DFT results

1. RhSbSe<sub>2</sub>S (Pnma): r2SCAN+rVV10 unit cell volume 437.0 Å³, number of atoms in the cell 20, volume per atom 21.85 Å³
2. BaCl<sub>2</sub> (P-3m1): PBE+D3(BJ) volume of the unit cell (3 atoms) 104.9 Å³
3. malayaite (SnCaSiO<sub>5</sub>): r²SCAN unit cell volume (Z = 4) 392.0 Å³
4. Ga<sub>2</sub>CaGe<sub>2</sub>As<sub>2</sub> (R-3m): r2SCAN+rVV10 conventional cell volume (hexagonal axes) 474.6 Å³, number of formula units Z 3
5. Cd<sub>3</sub>ScLuLa (I4/mmm): MACE-MPA-0 (machine-learned potential) unit cell volume 616.5 Å³, number of atoms in the cell 24
6. CaGeN<sub>2</sub> (I-42d): r²SCAN volume of the unit cell 210.1 Å³, number of formula units Z 4
7. Nb<sub>5</sub>Ta<sub>3</sub>Al<sub>8</sub>Sr<sub>16</sub>O<sub>48</sub> (P4/mmm): HSE cell volume 939.2 Å³, number of atoms in the cell 80, volume per atom 11.74 Å³
8. AgSrSb (P6<sub>3</sub>/mmc): r²SCAN conventional cell volume (6 atoms) 171.5 Å³, volume per atom 28.59 Å³
9. TaGa2Al3 (P-4m2): GGA-PBEsol unit cell volume 99.75 Å³, number of atoms in the cell 6
10. HfBa<sub>2</sub>O<sub>4</sub> (I4/mmm): r²SCAN unit cell volume 234.1 Å³, number of atoms in the cell 14
11. wurtzite CuCl (P6<sub>3</sub>mc): GFN1-xTB (tight binding) unit cell volume 83.66 Å³, number of formula units Z 2
12. AlScN<sub>2</sub> (Cm): PET-MAD-S 1.6+D3(BJ) (machine-learned potential) cell volume V (24 atoms) 231.6 Å³, volume per atom 9.650 Å³